Calculated properties

yttrium aluminum antimonide (Y4AlSb) [F-43m, No. 216] was studied in r²SCAN, where its Al-site V_zz equals 2.42 ×10²¹ V/m², its quadrupole asymmetry parameter for aluminum equals 0.00, its Al quadrupolar coupling constant C_Q (absolute value) equals 8.60 MHz, its highest NQR transition frequency for Al equals 2.58 MHz, its Sb-site V_zz equals -13.8 ×10²¹ V/m² and its quadrupole asymmetry parameter for antimony equals 0.00. Within PET-MAD, harmonic, on a structure that the potential relaxed and DFT didn't, tungsten silicide (WSi3) [Pmma, No. 51] is found to have a wavenumber of the lowest-lying q = 0 optical phonon computed with an ML potential (negative for an unstable mode) of 42 cm-1, a ML-potential frequency of the top Gamma-point phonon excluding the LO shift of 519 cm-1, a lowest phonon frequency at cell-doubling wavevectors from a machine-learning potential (negative if imaginary) of 14 cm-1, a largest imaginary phonon frequency from a machine-learning potential (given as negative, 0 if none) of 0 cm-1, an upper limit of the phonon spectrum predicted by an ML potential of 519 cm-1 and a first moment of the normalised phonon DOS from a machine-learned potential of 293 cm-1. Within r2SCAN+SOC, free carriers (electrons) in delta1-ZnLiPO4 is found to have a Seebeck coefficient (1e+18 cm⁻³ doping, 600 K) of -503 μV/K, a Seebeck coefficient (1e+19 cm⁻³ doping, 600 K) of -307 μV/K and a Seebeck coefficient (1e+20 cm⁻³ doping, 600 K) of -131 μV/K. the Cd31GeSe24S8 (110) surface [Cm, No. 8] was studied in r²SCAN, where its surface energy equals 0.3 J/m2. intermetallic Co2Os2Ga [Cm, No. 8] was studied in PBEsol+SOC, where its D(E) averaged from about 0.4 eV below to about 0.4 eV above E_F equals 1.106 states/eV per atom and its enthalpy of mixing ΔH_mix from the I4/m end members Os4Ga and Co4Ga equals -12.92 meV/atom. sodium iridium chloride (Na3IrCl6) [P21/c, No. 14] was studied in r²SCAN, where its E_form equals -1.5 eV atom⁻¹. ScAsO3 [R3m, No. 160] (at 300 K) was studied in r²SCAN, where its third-order anharmonic force in classically sampled thermal configurations as a percent of the harmonic force equals 14, its percent 4-phonon contribution to τ⁻¹ of heat-carrying phonons equals 8 and its percentage of lattice thermal conductivity from wave-like tunnelling equals 1. Within HSE06, AgSeO3 [P21/m, No. 11] (+4.5% biaxial strain in the (001) plane) is found to have a cell parameter a of 5.663 angstrom, a b of 7.330 angstrom, a cell length c of 6.691 angstrom, a crystallographic density D_x of 5.754 g cm⁻³, a mean nearest-neighbour distance of 1.845 angstrom and a shortest O nearest-neighbour distance of 1.633 angstrom. ScTaNbO6 [P42nm] was studied in r²SCAN, where its electron effective mass for density of states calculations equals 3.9 m₀, its electron effective density of states (Nc) at room temperature equals 1.9e+20 cm^-3, its separation between the lowest conduction band and the next one of the same spin equals 0.00 eV, its hole effective mass m_h* equals 7.6 m₀, its hole DOS effective mass equals 12 m₀ and its effective density of states at the valence band edge at room temperature equals 1e+21 cm^-3. Within r²SCAN, intermetallic V3NiRu4 [I4/mmm, No. 139] is found to have a mean V Bader volume of 9.0 Å3, a mean Ni Bader volume of 11.1 Å3 and a mean Ru Bader volume of 16.6 Å3. thallium lanthanum samarium sulfide (Tl3LaSm2S6) [C2/m, No. 12] was studied in r2SCAN+rVV10 (remark: 4f levels left out), where its E_hull equals 5 meV/atom, its crystallographic density D_x equals 6.27 g cm⁻³ and its formation energy per atom including spin-orbit coupling equals -1.680 eV atom⁻¹. Within r²SCAN, hafnium nickel germanide (HfNi6Ge4) [P-6m2, No. 187] is found to have an interband contribution to ε_2 at 0.5 eV of 48, an interband contribution to ε_2 at 0.75 eV of 43, an interband contribution to ε_2 at 1 eV of 29, an interband contribution to ε_2 at 1.25 eV of 32, an interband contribution to ε_2 at 1.5 eV of 25 and an interband contribution to ε_2 at 2 eV of 22.